Calculated properties

DFT-r2SCAN predicts that tetragonal RuCo4Zr5 in No. 123 has a unit-cell volume (10 atoms) of 167.0 Å³.

HSE06+D3(BJ) predicts that FeTaTeSe2 in Pm (remark: not the ground state) has a unit-cell volume (10 atoms) of 221.3 Å³ and a volume per atom of 22.13 Å³.

MACE-MPA-0+D3(BJ) (machine-learned potential) gives WZ GaAs a unit-cell volume (4 atoms) of 91.77 Å³.

rMS-RPBEl gives triclinic SnIrTe4 in No. 2 a unit-cell volume of 168.4 Å³ and a number of atoms in the cell of 6.

r2SCAN+rVV10 predicts that tetragonal MnHfBa2O6 in No. 123 (remark: not the ground state) has a unit-cell volume (10 atoms) of 130.5 Å³.

HSE03 gives hexagonal Ti4N2AsSb in No. 187 a unit-cell volume (8 atoms) of 107.5 Å³.

AM05 gives C15 Ni2Sc a unit-cell volume (24 atoms) of 316.3 Å³.

SG4 predicts that orthorhombic YTeO in No. 64 has a unit-cell volume of 482.0 Å³ and a number of formula units Z of 8.

DFT-r2SCAN gives Sc6InP2Se3 in C2/m a unit-cell volume (24 atoms) of 495.8 Å³ and a volume per atom of 20.66 Å³.

DFT-PBEsol predicts that hexagonal InSc2 in No. 194 has a unit-cell volume of 133.8 Å³, a number of formula units Z of 2 and a volume per atom of 22.30 Å³.

GFN1-xTB (tight binding) gives trigonal SiC in No. 156 a unit-cell volume (Z = 3) of 69.25 Å³ and a volume per atom of 11.54 Å³.

GFN1-xTB (tight binding) predicts that monoclinic MoZrS4 in No. 8 (remark: doubtful: it relaxed to a cell whose proportions differ from the given one's by over 8%) has a unit-cell volume of 232.6 Å³ and a number of formula units Z of 2.

DFT-PBEsol predicts that monoclinic Nb5TaN10 in No. 8 has a unit-cell volume of 404.7 Å³ and a number of formula units Z of 2.

PET-OMat-S (machine-learned potential) gives AlB2-type VB2 a unit-cell volume (Z = 1) of 23.60 Å³.

DFT-r2SCAN predicts that orthorhombic InNi2Sc in No. 51 has a unit-cell volume (Z = 2) of 129.1 Å³ and a volume per atom of 16.14 Å³.

r2SCAN+D3(BJ)-ATM gives monoclinic Ir2P2TeS in No. 4 a unit-cell volume of 202.3 Å³ and a number of formula units Z of 2.

r2SCAN+rVV10 predicts that orthorhombic SrCsBr3 in No. 63 has a unit-cell volume of 760.0 Å³ and a number of formula units Z of 4.

LDA+U predicts that MgO has a unit-cell volume of 71.95 Å³ and a number of formula units Z of 4.

DFT-r2SCAN gives Mg7Ag2 in P-3m1 a unit-cell volume (9 atoms) of 181.8 Å³.

r2SCAN+U gives rhombohedral CaMnTi8P12O48 in No. 148 a unit-cell volume (hexagonal axes, Z = 3) of 2694 Å³ and a volume per atom of 12.83 Å³.

r2SCAN+SOC gives rhombohedral GaIrSr2 in No. 160 a unit-cell volume (hexagonal axes) of 396.5 Å³, a number of atoms in the cell of 12 and a volume per atom of 33.04 Å³.

DFT-HSE06 gives tetragonal In3Ti in No. 139 a unit-cell volume (Z = 2) of 167.5 Å³ and a volume per atom of 20.93 Å³.

PET-OMat-S (machine-learned potential) predicts that trigonal GaIn2AsSb2 in No. 156 has a unit-cell volume (Z = 1) of 192.1 Å³.

PET-OMat-S (machine-learned potential) predicts that tetragonal Al3CuP2S2 in No. 115 has a unit-cell volume (Z = 1) of 158.1 Å³.